Simulation summary

crystal  space group  functional  result
RbRhAs2O7  No. 2  r²SCAN  conventional cell volume 319.2 Å³; number of atoms in the cell 22; volume per atom 14.51 Å³
Ca3Ga2N4  No. 58  r²SCAN  unit cell volume 249.3 Å³; number of formula units Z 2
RbMgTlF4  I4mm  r²SCAN  conventional cell volume 228.2 Å³; number of formula units Z 2
La2Au4ZnCd3  No. 21  r²SCAN  unit cell volume (20 atoms) 456.0 Å³
SnTaGe2  No. 26  HSE06  volume of the unit cell (Z = 2) 176.0 Å³
NbRh3  No. 194  PBEsol  unit cell volume 113.7 Å³; number of atoms in the cell 8; volume per atom 14.22 Å³
Sr2SnGaSi  No. 6  r²SCAN  unit cell volume (5 atoms) 138.9 Å³
Ti4AgZn  No. 123  PET-OMat-S (machine-learned potential)  volume of the conventional unit cell 101.0 Å³; number of atoms in the cell 6; volume per atom 16.83 Å³
Sb2Se2S  No. 12  PET-MAD-S 1.6+D3(BJ) (machine-learned potential)  unit cell volume 259.6 Å³; number of formula units Z 2
Zr3CrO  No. 63  PBEsol  volume of the unit cell 318.7 Å³; number of atoms in the cell 20
CsTlRuF6  No. 216  PBEsol  conventional cell volume (36 atoms) 668.4 Å³
Co5Ni2In11  No. 1  LDA  unit-cell volume (18 atoms) 302.9 Å³